DFT results

With r²SCAN, we obtain for Au₂Ge [Pbcn] a net magnetic moment of 0.00 μB per formula unit.